[r2SCAN+rVV10] C₄H₈Cl₃GaO in P2₁/m: energy above the convex hull = 76 meV per atom, cohesive energy = 4.05 eV atom⁻¹, theoretical density = 1.96 g cm⁻³